When In0.3125Al0.6875As0.9375P0.0625/In0.125Al0.875As0.0625P0.9375 on Al0.625Ga0.375As(001) is calculated with HSE06 + SOC, the electron barrier from the first layer into the second is -0.388 eV, the hole barrier from the first layer into the second is 0.531 eV, the theoretical first layer's gap is 1.786 eV and the theoretical second layer's gap is 1.930 eV.
We ran HSE06 + SOC on the AlGaSb (Al content 12.5%)/Al₀.₁₂₅Ga₀.₈₇₅As₀.₄₃₇₅Sb₀.₅₆₂₅ heterojunction, (001) orientation, at the in-plane lattice constant of AlAs₀.₅Sb₀.₅ and found that its electron barrier from the first layer into the second is -0.297 eV, its hole barrier from the first layer into the second is 0.385 eV, its theoretical first layer's gap is 0.752 eV and its theoretical second layer's gap is 0.840 eV.
We ran a dielectric-dependent hybrid + SOC on the β-Al₁.₂₅In₀.₅Ga₀.₂₅O₃/β-(Al₀.₆₂₅Ga₀.₃₇₅)₂O₃ heterojunction, (010) orientation, at the in-plane lattice constant of β-Ga₂O₃ and found that its electron barrier from the first layer into the second is 0.865 eV, its theoretical first layer's gap is 5.590 eV and its theoretical second layer's gap is 6.367 eV.
When the InAlSb (In content 43.75%)/AlGaSb (Al content 68.75%) heterojunction, (001) orientation, at the in-plane lattice constant of GaSb is calculated with HSE06 + SOC, the electron barrier from the first layer into the second is 0.031 eV, the hole barrier from the first layer into the second is 0.167 eV, the theoretical first layer's gap is 1.138 eV and the theoretical second layer's gap is 1.335 eV.
We ran HSE06 + SOC on the In₀.₃₇₅Ga₀.₆₂₅As₀.₃₁₂₅P₀.₆₈₇₅/InAlP (In content 25%) heterojunction, (001) orientation, at the in-plane lattice constant of GaAs and found that its electron barrier from the first layer into the second is -0.107 eV, its hole barrier from the first layer into the second is 0.545 eV, its theoretical first layer's gap is 1.61 eV and its theoretical second layer's gap is 2.05 eV.
We ran HSE06 + SOC on In0.0625Al0.9375N/In0.25Al0.5625Ga0.1875N on GaN(0001) and found that its electron barrier from the first layer into the second is -1.081 eV, its theoretical first layer's gap is 4.718 eV and its theoretical second layer's gap is 3.202 eV.
When the silver antimonate/sodium antimonate heterojunction, (001) orientation, at the in-plane lattice constant of LaAl₀.₅Ga₀.₅O₃ is calculated with a dielectric-dependent hybrid + SOC (remark: this method failed a lab check: barrier for electrons), the electron barrier from the first layer into the second is 1.10 eV.
We ran HSE06 + SOC on Hg0.6875Cd0.3125Te/Zn0.125Cd0.125Mg0.75S0.125Te0.875 on CdTe(001) and found that its electron barrier from the first layer into the second is 1.41 eV, its hole barrier from the first layer into the second is 0.741 eV, its theoretical first layer's gap is 0.105 eV and its theoretical second layer's gap is 2.26 eV.
When the InAsP (P content 87.5%)/In₀.₈₇₅Ga₀.₁₂₅As₀.₃₇₅P₀.₆₂₅ heterojunction, (001) orientation, at the in-plane lattice constant of InP is calculated with HSE06 + SOC, the electron barrier from the first layer into the second is -0.129 eV, the hole barrier from the first layer into the second is -0.119 eV, the theoretical first layer's gap is 1.23 eV and the theoretical second layer's gap is 0.985 eV.
We ran HSE06 + SOC on the AlGaAs (Al content 81.25%)/In₀.₀₆₂₅Ga₀.₉₃₇₅As₀.₀₆₂₅P₀.₉₃₇₅ heterojunction, (001) orientation, at the in-plane lattice constant of GaAs and found that its electron barrier from the first layer into the second is -0.098 eV, its hole barrier from the first layer into the second is -0.181 eV, its theoretical first layer's gap is 1.967 eV and its theoretical second layer's gap is 1.688 eV.
When the ZnS₀.₂₅Se₀.₃₇₅Te₀.₃₇₅/indium phosphide heterojunction, (110) orientation, at the in-plane lattice constant of InP is calculated with HSE06 + SOC (remark: this method failed a lab check: barrier for electrons), the electron barrier from the first layer into the second is -0.287 eV.
We ran HSE06 + SOC on the In₀.₅₆₂₅Al₀.₄₃₇₅As₀.₄₃₇₅P₀.₅₆₂₅/In₀.₂₅Ga₀.₇₅As₀.₇₅P₀.₂₅ heterojunction, (001) orientation, at the in-plane lattice constant of GaAs and found that its electron barrier from the first layer into the second is -0.343 eV, its hole barrier from the first layer into the second is -0.330 eV, its theoretical first layer's gap is 1.901 eV and its theoretical second layer's gap is 1.229 eV.
When ZnS0.125Se0.875/GaAs on GaAs(110) is calculated with HSE06 + SOC (remark: this method failed a lab check: barrier for electrons), the electron barrier from the first layer into the second is -0.0439 eV.
When the In₀.₈₇₅Ga₀.₁₂₅As₀.₅₆₂₅P₀.₄₃₇₅/indium phosphide heterojunction, (001) orientation, at the in-plane lattice constant of InP is calculated with HSE06 + SOC, the electron barrier from the first layer into the second is 0.253 eV, the hole barrier from the first layer into the second is 0.323 eV, the theoretical first layer's gap is 0.808 eV and the theoretical second layer's gap is 1.384 eV.
We ran a dielectric-dependent hybrid + SOC on β-AlGaO3/β-Al0.75Ga1.25O3 on β-AlGaO3(001) and found that its electron barrier from the first layer into the second is -0.281 eV, its theoretical first layer's gap is 6.35 eV and its theoretical second layer's gap is 5.99 eV.
We ran HSE06 + SOC on the SiGe (Ge content 50%)/SiGe (Ge content 21.875%) heterojunction, (001) orientation, at the in-plane lattice constant of Si₀.₅Ge₀.₅ and found that its electron barrier from the first layer into the second is -0.259 eV, its hole barrier from the first layer into the second is 0.162 eV, its theoretical first layer's gap is 0.968 eV and its theoretical second layer's gap is 0.870 eV.